Free carriers (electrons) in B12 Cl1 Cs3 H12 (space group R-3m, #166) was studied in HSE06 + spin-orbit coupling, where its peak relaxation-time-normalized power factor at 300 K with S at least 100 μV K⁻¹ in absolute value equals 2.7 ×10¹⁰ W/(m K² s), its peak relaxation-time-normalized power factor at 600 K with S at least 100 μV K⁻¹ in absolute value equals 12 ×10¹⁰ W/(m K² s) and its peak relaxation-time-normalized power factor at 900 K with S at least 100 μV K⁻¹ in absolute value equals 30 ×10¹⁰ W/(m K² s).
Within r²SCAN, CmSb5O12 (space group R-3m) is found to have an in-plane (ab) hole effective mass of 3.6 m0 and a m_h* (∥ c) of 15 m0.
Within r²SCAN+SOC, Ge1 Ta1 Ti2 (space group P4/mmm, #123) is found to have a ΔH_f of -0.40 eV per atom.
Within HSE06, B on Si's site next to O on C's site in 4H-SiC (space group P63mc) (remark: B_Si–O_C(-1) may not be converged; at or just beyond a band edge in HSE06) is found to have a (0/1−) acceptor level above the valence band of 3.23 eV and a (0/1−) acceptor level below the conduction band of -0.09 eV.
Within r²SCAN, Sr2Au3Ge (space group Pmm2) is found to have a L* (CIELAB colour) of 73, an a* of 3, a colour coordinate b* of 2 and a C* of 3.
Within r²SCAN, Ba1 Mg2 Zn3 (space group Cmcm, #63) is found to have a reflectivity for light of wavelength 450 nm of 68 %, a reflectivity for light of wavelength 550 nm of 68 %, a reflectivity for light of wavelength 633 nm of 66 % and a reflectivity for light of wavelength 650 nm of 66 %.
C13H13CuN3O3 (space group P21) was studied in r²SCAN+rVV10, where its N 2p orbital occupancy per atom equals 3.2, its centre of gravity of the occupied N 2p states with respect to the top of the valence band equals -5.24 eV, its H 1s orbital occupancy per atom equals 0.7, its centre of gravity of the occupied H 1s states with respect to the top of the valence band equals -5.98 eV, its Cu 3d orbital occupancy per atom equals 9.3 and its centre of gravity of the occupied Cu 3d states with respect to the top of the valence band equals -2.10 eV.
Within r²SCAN, CoPt3 (space group Pm-3m) is found to have a maximum on-site magnetic moment of 2.30 μ_B, a saturation magnetic polarisation J_s of 0.62 T, an abs(P(E_F)) of 8 % and a magnetic energy difference ΔE = E_other − E_FM (lowest-energy other order) of 50 meV per magnetic atom. When it is measured, the ordered moment is 1.64 μB (L1_2 ordered, for Co, bulk, chemically ordered, polarized neutron scattering) and the saturation magnetisation is 0.377 T.
Within r²SCAN, Ca2Cu2Au (space group C2/m) is found to have an elastic constant C44 of 26.4 GPa, an elastic constant C55 of 24.9 GPa, an elastic constant C66 of 27.3 GPa, an elastic constant C15 of 2.9 GPa, an elastic constant C25 of 8.8 GPa and an elastic constant C35 of 4.5 GPa.
The (010) surface of La3Pt2NiZnSn2 (space group Amm2) (12.9 Å film) was studied in HSE06 (remark: doubtful: it includes the strain energy of another functional's geometry), where its γ_surf equals 1.04 J m⁻².
Cu1 Sc3 Se1 (space group Cmcm, #63) was studied in r²SCAN, where its volume per atom equals 20.8 Å³ per atom.
Al1 B2 Ga1 In2 N6 (space group P1, #1) (pressurized to 3 GPa) was studied in PBEsol, where its lowest zone-center optical phonon frequency (negative if imaginary) equals 116.5 cm^-1, its mean high-frequency relative permittivity equals 5.902 and its static refractive index n(0) averaged over directions equals 2.429.
Within r²SCAN+rVV10, Br6 Ge1 Sc1 Tl1 (space group P312, #149) is found to have a Ge 4p orbital occupancy per atom of 1.6, a Br 4p orbital occupancy per atom of 5.3 and a centre of gravity of the occupied Br 4p states with respect to the top of the valence band of -2.27 eV.
Within r²SCAN, Ag2 Li2 S4 Ti1 (space group I-42m, #121) (300 K) is found to have an ω at 50% κ_ph accumulation of 23 cm^-1 and an ω at 90% κ_ph accumulation of 94 cm^-1.
Within LDA, C11b Cr2Al (uniaxial strain ε = +1% along [001]) is found to have a volume per atom of 11.9 Å³ per atom.
As1 Cu1 Ga2 Se2 (space group I-4m2, #119) was studied in r²SCAN, where its Cu 3d orbital occupancy per atom equals 9.8, its centre of gravity of the occupied Cu 3d states with respect to the top of the valence band equals -1.87 eV, its Ga 4s orbital occupancy per atom equals 1.1, its centre of gravity of the occupied Ga 4s states with respect to the top of the valence band equals -7.69 eV, its Ga 4p orbital occupancy per atom equals 1.7 and its As 4s orbital occupancy per atom equals 1.4.
C12H18Au2CuN6 (space group P21, #4) was studied in r²SCAN+rVV10 shifted to the HSE06 gap, where its n_∞ equals 1.75, its high-frequency dielectric constant equals 3.05, its index of refraction at 589 nm equals 1.78, its birefringence Δn at long wavelengths equals 0.120, its birefringence (λ = 589 nm) equals 0.128 and its constringence equals 26.
Hf3 Mg1 Mo1 (space group P3, #143) was studied in r²SCAN, where its ΔH_f equals -0.02 eV per atom.
Within r²SCAN, Mo2 Nb1 V5 (space group I4/mmm, #139) is found to have a zz component of the Nb electric-field-gradient tensor in its principal axis system of 0.79 ×10²¹ V/m², an asymmetry parameter η of the Nb EFG tensor of 0.00, a magnitude of the Nb quadrupole coupling constant of 6.13 MHz, a highest Nb NQR frequency of 1.02 MHz, a zz component of the Mo electric-field-gradient tensor in its principal axis system of 0.75 ×10²¹ V/m² and an asymmetry parameter η of the Mo EFG tensor of 0.54.
Within r²SCAN, NbNi3Si2 (space group C2/m) is found to have an Im ε_inter at ħω = 3 eV of 15 and an Im ε_inter at ħω = 5 eV of 10.
Within r²SCAN, Mn3 Ta2 Ti1 (space group P4/mmm, #123) is found to have a bandgap calculated with spin–orbit coupling (SOC) of 0.00 eV.
As2 Cd1 (space group I4122, #98) (uniaxial strain ε = +1.6% along [001]) was studied in r²SCAN, where its lowest zone-center optical phonon frequency (negative if imaginary) equals 51.93 cm^-1.
Within r²SCAN, hexagonal Laves phase WBe2(10-10) (terminated by a half-occupied layer of Be over 2 Be and W2Be) is found to have a vacuum work function of 4.77 eV.
Ba1 Cu1 S3 Sc1 (space group Cmcm, #63) was studied in r²SCAN + spin-orbit coupling (remark: The undoped crystal's own electrons and holes change the coefficient by 10 μV/K or more up to 10¹⁸ per cm³ at 900 K, and the second set's often at heavier doping and lower temperature too. Those values hang on the gap, and on giving electrons and holes the same relaxation time. r2SCAN usually makes a gap too narrow. HSE06 gives these bands a gap of 1.76 eV), where its thermoelectric power of the undoped crystal parallel to the a axis at 600 K equals -157 uV/K, its thermoelectric power of the undoped crystal parallel to the a axis at 900 K equals -198 uV/K, its thermopower S (undoped, b direction, 600 K) equals -488 uV/K, its thermopower S (undoped, b direction, 900 K) equals -366 uV/K, its undoped c-axis Seebeck coefficient at 600 K equals 88 uV/K and its undoped c-axis Seebeck coefficient at 900 K equals 74 uV/K.
Within r²SCAN shifted to the HSE06 gap, Cu3 O8 P2 (space group P-3m1, #164) is found to have a n_∞ of 1.73, a high-frequency dielectric constant of 2.99, an index of refraction at 589 nm of 1.78, a birefringence Δn at long wavelengths of 0.078, a birefringence (λ = 589 nm) of 0.094 and a constringence of 19.
Within PBEsol, B4 Mn1 (space group Pnnm, #58) is found to have an a-axis length of 4.567 Å, a b-axis length of 5.334 Å, a c-axis lattice parameter of 2.919 Å, a mass density of 4.585 g/cm^3, an average nearest-neighbour interatomic distance of 1.769 Å and a shortest Mn–X distance (X in the first shell) of 2.002 Å. Experiment gives B4 Mn1 (C2/m) a density of 4.45 g/cm³ (X-ray density).
Au3 O6 Tl1 (space group C2/m, #12) was studied in r²SCAN+rVV10, where its calculated band-gap energy equals 1.26 eV.
Within HSE06, SrCa5O6 (space group C2/m) is found to have a lattice thermal conductivity κ_a at 600 K (Boltzmann transport, HSE06 hybrid functional) of 4.23 W/(m K), a phononic thermal conductivity κ_ph parallel to the crystallographic b axis at 600 K from the BTE at the HSE06 level of 3.64 W/(m K), a component of the lattice thermal conductivity tensor along c at 600 K (DFT-HSE06, BTE) of 4.39 W/(m K), a phonon mean free path at which the normalized cumulative κ_L reaches 0.5 (BTE with HSE06, T = 600 K) of 19.1 nm, a mean lattice contribution to the thermal conductivity at 600 K with all elements monoisotopic (Boltzmann equation, HSE06) of 4.07 W/(m K) and a Γ_4ph/Γ_total of heat-carrying modes (600 K, BTE, HSE06) of 12.8 %.
Sc2NiIr (space group Fm-3m) was studied in r²SCAN, where its Drude plasma energy ħΩ_p equals 5.72 eV, its rms Fermi velocity ⟨v_F²⟩^(1/2) equals 6.14 ×10⁵ m/s and its ρ_0λ product equals 9.54 ×10⁻¹⁶ Ω m².
Within HSE06, a neutral gold-on-silver antisite (AuAg) in Ag3 Au1 Ba8 (space group R-3m, #166) (24 atoms per supercell) is found to have a DOS within ~0.4 eV of E_F of 0.864 states/eV per atom.
Within r²SCAN, In1 Ni2 Np2 (space group P4/mbm, #127) is found to have a mean net atomic charge of Np from Bader analysis of 1.14 e, a mean net atomic charge of Ni from Bader analysis of -0.92 e and a mean net atomic charge of In from Bader analysis of -0.45 e.
Au(001) on SrO-ended SrTiO3(001) (cubic perovskite structure) was studied in r²SCAN+rVV10, where its equilibrium interfacial distance d_0 equals 2.61 Å.